First-principles data

Crystal; Space group; Method; Result
Ni₄SrGeP₂; P4/mmm; r²SCAN; "E above hull 78 meV per atom; crystal binding energy relative to isolated atoms 4.49 eV per atom; density of states at the Fermi level 0.66 per eV per atom; γ_bare 12.32 mJ/(mol K²); volumetric mass density 6.10 g/cm3"
CuNa₃Sb₃; C2/m; r2SCAN+rVV10; "E above hull 28 meV per atom; crystal binding energy relative to isolated atoms 2.62 eV per atom; density of states at the Fermi level 0.23 per eV per atom; γ_bare 3.85 mJ/(mol K²); volumetric mass density 4.63 g/cm3; DFT+SOC formation energy -0.348 eV per atom"
Al₃Ag₂La; P6/mmm; r²SCAN; "E above hull 0.0 meV per atom; crystal binding energy relative to isolated atoms 3.82 eV per atom; density of states at the Fermi level 0.29 per eV per atom; γ_bare 4.08 mJ/(mol K²); volumetric mass density 6.07 g/cm3"
Al₆NiLa; P4/mmm; r²SCAN; "E above hull 0.0 meV per atom; crystal binding energy relative to isolated atoms 4.23 eV per atom; density of states at the Fermi level 0.22 per eV per atom; γ_bare 4.16 mJ/(mol K²); volumetric mass density 4.02 g/cm3"
Zn₆Au₃Zr; P2₁/m; r²SCAN; "E above hull 63 meV per atom; crystal binding energy relative to isolated atoms 2.71 eV per atom; density of states at the Fermi level 0.33 per eV per atom; γ_bare 7.8 mJ/(mol K²); volumetric mass density 10.73 g/cm3; DFT+SOC formation energy -0.246 eV per atom"
Pd₃Mn; Fm3̄m; r²SCAN; "E above hull 70 meV per atom; crystal binding energy relative to isolated atoms 4.18 eV per atom; density of states at the Fermi level 0.29 per eV per atom; γ_bare 2.68 mJ/(mol K²); volumetric mass density 10.3 g/cm3"
Cu₃IrSr; Cmcm; r²SCAN; "E above hull 120 meV per atom; crystal binding energy relative to isolated atoms 4.15 eV per atom; density of states at the Fermi level 0.42 per eV per atom; γ_bare 4.95 mJ/(mol K²); volumetric mass density 9.16 g/cm3; DFT+SOC formation energy -0.029 eV per atom"
Nb10Si6C; P-31m; r²SCAN; "E above hull 0.0 meV per atom; crystal binding energy relative to isolated atoms 6.63 eV per atom; density of states at the Fermi level 0.51 per eV per atom; γ_bare 20.6 mJ/(mol K²); volumetric mass density 7.08 g/cm3"
GaTi₅Te₂; I4/mcm; r²SCAN; "E above hull 20 meV per atom; crystal binding energy relative to isolated atoms 4.45 eV per atom; density of states at the Fermi level 0.85 per eV per atom; γ_bare 16.00 mJ/(mol K²); volumetric mass density 6.69 g/cm3; DFT+SOC formation energy -0.590 eV per atom"
Y2Co5GaB2; P4/mbm; r²SCAN; "E above hull 141 meV per atom; crystal binding energy relative to isolated atoms 4.98 eV per atom; density of states at the Fermi level 0.29 per eV per atom; γ_bare 6.8 mJ/(mol K²); volumetric mass density 7.63 g/cm3"
La₅NSe₄; I4/mmm; r2SCAN+rVV10; "E above hull 83 meV per atom; crystal binding energy relative to isolated atoms 5.73 eV per atom; density of states at the Fermi level 0.46 per eV per atom; γ_bare 10.9 mJ/(mol K²); volumetric mass density 6.44 g/cm3"
Nb5V2Mo5; C2/m; r²SCAN; "E above hull 54 meV per atom; crystal binding energy relative to isolated atoms 5.87 eV per atom; density of states at the Fermi level 0.72 per eV per atom; γ_bare 20.5 mJ/(mol K²); volumetric mass density 8.98 g/cm3"